compound	space group	case	method	remark	result
rhombohedral silver fulminate (AgNCO)	-	-	DFT (PBEsol)	-	lowest zone-center optical phonon frequency (negative if imaginary) 20.42 cm^-1; one-third of the trace of the high-frequency dielectric tensor 3.801; directionally averaged long-wavelength refractive index 1.950; optical anisotropy Δn (n_e − n_o) 0.355
La3FeGe	P4mm	-	N12	-	lowest zone-center optical phonon frequency (negative if imaginary) 31.18 cm^-1
TaTi5C3	P31m	-	GFN1-xTB (tight binding)	-	lowest zone-center optical phonon frequency (negative if imaginary) 143.9 cm^-1
AgSbS	Pnma	-	SevenNet-l3i5 (machine-learned potential)	-	lowest zone-center optical phonon frequency (negative if imaginary) 22.77 cm^-1
NaPN2	Fd-3m	-	PET-OMat-S (machine-learned potential)	-	lowest zone-center optical phonon frequency (negative if imaginary) -318.6 cm^-1
In5P2AsBi2	R3m	-	DFT (PBEsol)	-	lowest zone-center optical phonon frequency (negative if imaginary) 17.62 cm^-1
Li3MoO3F3	R3	-2% biaxial strain in the (0001) plane	DFT (PBEsol)	-	lowest zone-center optical phonon frequency (negative if imaginary) 160.2 cm^-1; one-third of the trace of the high-frequency dielectric tensor 3.053; directionally averaged long-wavelength refractive index 1.747; optical anisotropy Δn (n_e − n_o) -0.143
CaNiZnSi2	I-4m2	-	r2SCAN meta-GGA	-	lowest zone-center optical phonon frequency (negative if imaginary) 112.7 cm^-1
CuGeF6	P-1	-0.5% biaxial strain in the (001) plane	r2SCAN meta-GGA	-	lowest zone-center optical phonon frequency (negative if imaginary) 121.5 cm^-1
AlB4N3P2	R3m	-2% biaxial strain in the (0001) plane	DFT (PBEsol)	-	lowest zone-center optical phonon frequency (negative if imaginary) 149.8 cm^-1
GeSi6C	P3m1	+1.5% biaxial strain in the (0001) plane, other dimensions held	r2SCAN meta-GGA	-	lowest zone-center optical phonon frequency (negative if imaginary) 75.26 cm^-1
ReAlSn	I4mm	-	PET-OMat-S (machine-learned potential)	-	lowest zone-center optical phonon frequency (negative if imaginary) 145.3 cm^-1; directionally averaged lattice thermal conductivity κ_L at 300 K 15.87 W/m-K; 300 K lattice thermal conductivity (LTC) transverse to the c axis 16.05 W/m-K; κ_L,c(300 K) 15.52 W/m-K; directionally averaged lattice thermal conductivity at 300 K without isotope scattering 16.46 W/m-K
LaCo2Al2B	P4/mmm	-	HSE06 hybrid DFT	-	lowest zone-center optical phonon frequency (negative if imaginary) 118.9 cm^-1
MgZn4Se2Te3	R3m	on the lattice of MgCd4Se2Te3	PET-OMat-S (machine-learned potential)	-	lowest zone-center optical phonon frequency (negative if imaginary) 29.04 cm^-1
α-Bi2SeO5	-	+3% biaxial strain in the (001) plane	r²SCAN+D3(BJ)	-	lowest zone-center optical phonon frequency (negative if imaginary) 17.20 cm^-1
Sr3P2 (strontium phosphide)	P-3m1	-	r2SCAN meta-GGA	doubtful: it relaxed to a cell whose proportions differ from the given one's by over 8%	lowest zone-center optical phonon frequency (negative if imaginary) 95.20 cm^-1